Computed values

| Compound | Symmetry | Case | Functional | Remark | Result |
|---|---|---|---|---|---|
| Li3Br2Cl | Cmc2_1, orthorhombic | - | r²SCAN+rVV10 | - | volume per atom 22.9 Å3/atom |
| YZr4AlC4 | R3m, rhombohedral | - | r²SCAN | - | density 5.66 g/cc; E_hull (compound itself excluded from the hull) 98 meV/atom; cohesive energy of the solid 6.89 eV per atom; Fermi-level density of states 0.33 per eV per atom |
| Rb2K5BH4 | I-4m2, tetragonal | - | r²SCAN | - | electrical resistivity of a square nanowire 8 nm wide at 300 K (r2SCAN) 28.4 μΩ·cm |
| Ta2FeCAs | Cmcm, orthorhombic | - | r²SCAN | - | maximum local moment m_max 2.42 Bohr magnetons; magnetic polarization J 0.00 T; magnitude of the spin polarization at the Fermi level 0.0 %; magnetic energy difference ΔE = E_other − EFM (lowest-energy other order) -11.4 meV per magnetic atom |
| KSrCoF6 | P-1, triclinic | - | r²SCAN+U | - | formation energy per atom -3.08 eV per atom |
| LiHS·H2O | Pmn2_1, orthorhombic | - | optB86b-vdW | - | magnetization M 0.00 Bohr magnetons per atom |
| MoTaW2 | P4/mmm, tetragonal | - | PBEsol | without LO-TO splitting | ω_max(Γ) 236 1/cm |
| Co2PtCu | R-3m, rhombohedral | (0001) facet | r²SCAN | - | C adsorption energy (r2SCAN) 3.44 eV; r2SCAN Ead(CH3) 0.57 eV; atomic carbon adsorption energy minus CH3 adsorption energy from the r²SCAN meta-GGA 2.86 eV |